At the r2SCAN + spin-orbit coupling level, conduction electrons in BaMg2Bi2 in P-3m1 (remark: The undoped crystal's own electrons and holes change the coefficient by 10 μV/K or more up to 10¹⁸ per cm³ at 600 K and up to 10¹⁹ at 900 K, and the second set's often at heavier doping and lower temperature too. Those values hang on the gap, and on giving electrons and holes the same relaxation time. r2SCAN usually makes a gap too narrow. HSE06 gives these bands a gap of 0.50 eV) shows a maximum PF/τ at room temperature of 17 ×10¹⁰ W/(m K² s), a maximum PF/τ at 600 K of 45 ×10¹⁰ W/(m K² s) and a maximum PF/τ at 900 K of 74 ×10¹⁰ W/(m K² s). According to r2SCAN + spin-orbit coupling, hole transport in Rb2SnI6 in Fm-3m (remark: The undoped crystal's own electrons and holes change the coefficient by 10 μV/K or more up to 10¹⁹ per cm³ at 300 K, up to 10²⁰ at 600 K and up to 10²⁰ at 900 K, and the second set's often at heavier doping and lower temperature too. Those values, of which some even have their sign reversed, hang on the gap, and on giving electrons and holes the same relaxation time. r2SCAN usually makes a gap too narrow. HSE06 gives these bands a gap of 0.56 eV) has a maximum PF/τ at room temperature of 8.7 ×10¹⁰ W/(m K² s), a maximum PF/τ at 600 K of 24 ×10¹⁰ W/(m K² s) and a maximum PF/τ at 900 K of 32 ×10¹⁰ W/(m K² s).